Simulation summary

r2SCAN+rVV10 predicts that AgReBr6 (space group R-3) has a resistivity × MFP, worst axis of 76.7 ×10⁻¹⁶ Ω m² and a spin polarization of the current of 100 %.
r2SCAN meta-GGA gives tetragonal YCuPO (space group P4/nmm) a plasma frequency of 3.62 eV, a root-mean-square Fermi velocity of 4.79 ×10⁵ m/s, a ρ$_0$ × λ of 18.5 ×10⁻¹⁶ Ω m², a lowest plasma frequency ω$_p$ of 0.93 eV, a maximum Drude plasma frequency of 4.38 eV and a resistivity × MFP along the best axis of 12.7 ×10⁻¹⁶ Ω m².
G₀W₀@r2SCAN (with r2SCAN's spin-orbit coupling added) predicts that Pb3GeO5 (space group P21) has a calculated direct bandgap E$_g$,dir (G0W0 with SOC) of 3.66 eV and a calculated G₀W₀+SOC gap difference E$_g$(direct) − E$_g$(fundamental) of 0.03 eV.
WC predicts that cubic BeTe (space group F$\bar{4}$3m) (+1.2% strain applied along the [110] axis) has a CBM effective mass of 0.35 m_e.
DFT (PBEsol) predicts that hexagonal PtCuAl$_6$ (space group P$\bar{6}$m2) has a formation energy from the elements of -0.2 eV atom⁻¹.
r2SCAN meta-GGA predicts that rhombohedral K$_2$Hf(IO$_3$)$_6$ (space group R$\bar{3}$) has a calculated spin-orbit-corrected direct band-gap energy of 4.02 eV.
r2SCAN with HSE06 band edges gives lithium incorporated on the zinc sublattice in cubic spinel ZnIn$_2$O$_4$ (defect formation energy minimized over growth conditions) (remark: further charges may be stable) an E$_{form}$ at the VBM (q = +1) of 2.69 eV, an E$_{form}$ at the VBM (q = 0) of 2.06 eV and an E$_{form}$ at the VBM (q = -1) of 2.74 eV.
HSE06+D3 gives monoclinic C$_7$H$_9$N (space group C2/c) (external pressure of 6 GPa) a lowest zone-center optical phonon frequency (negative if imaginary) of 65.26 cm^-1.
HSE06 hybrid DFT gives tetragonal Ti$_3$Si (space group I4/mmm) a V/N of 16 Å3/atom.
HSE06 + SOC predicts that holes in La2HfO5 (space group C2/c) has a maximum PF/τ at 300 K of 20 ×10¹⁰ W/(m K² s), a maximum PF/τ at 600 K of 26 ×10¹⁰ W/(m K² s) and a maximum PF/τ at 900 K of 27 ×10¹⁰ W/(m K² s).
HSE06 hybrid DFT predicts that (NO2)ClO4 (space group C2/c) has a calculated E$_g$ of 3.9 eV.
r2SCAN+rVV10 gives monoclinic Rb$_2$Tl$_3$InCl$_6$ (space group C2/m) an electron density-of-states effective mass of 0.83 m_e, a CB effective density of states at 300 K of 1.9e+19 cm⁻³, a splitting between the lowest and second-lowest conduction bands of 0.51 eV, an effective hole mass of 0.77 m_e, a m*$_{DOS}$,h of 1.7 m_e and a N$_V$ (300 K) of 5.7e+19 cm⁻³.